Computed values

| compound | space group | case | method | calculated E$_{gap}$ [eV] | observed |
|---|---|---|---|---|---|
| NiAs-type PtSn | P63/mmc | - | HISS+SOC | 0.0 | band gap 0 eV (B8_1, a metal, no gap) |
| Ca3Ru | Cmcm | - | r²SCAN | 0.0 | - |
| V2TiWS8 | Pmm2 | - | r²SCAN | 0.0 | - |
| RuNb$_{3}$Ta$_{6}$ | P2$_{1}$/m | - | r²SCAN | 0.0 | - |
| Yb$_{2}$Si$_{5}$N$_{8}$ | Cc | - | r²SCAN | 0.3 | - |
| PuCe$_{3}$O$_{4}$Cl$_{4}$ | P4mm | - | HSE06 | 2.6 | - |
| ordered Hg$_{0.25}$Cd$_{0.75}$Te | Amm2 | on the lattice of HgZn3Te4 | DD-RSH-CAM | 1.6 | Hg0.25Cd0.75Te (alloy, F-43m): optical gap 1.03 eV (film, electrodeposited, annealed at 300 C, optical absorption) |
| Ni$_{2}$MnTa | P4/mmm | - | PBEsol | 0.0 | - |
| Cs2MgCl4 | Pnma | - | DD-r2SCANH with spin-orbit coupling | 8.7 | - |
| CdSn3TeSSe2 | Amm2, #38 | - | HISS+SOC | 0.0 | - |
| PbAuLa | P6$_{3}$mc | - | HSE06 | 0.0 | - |
| W$_{2}$Mo | Cmme | - | r²SCAN | 0.0 | - |
| SnRuNb$_{6}$ | Pm$\bar{3}$ | - | LDA | 0.0 | - |
| ZnPbF6 | R-3 | - | HSE12s | 4.6 | - |
| SnV$_{2}$ | I4/mmm | +4.5% biaxial strain in the (001) plane | r²SCAN | 0.0 | - |
| ZnAu$_{2}$Pd$_{5}$ | I4/mmm | - | r²SCAN | 0.0 | - |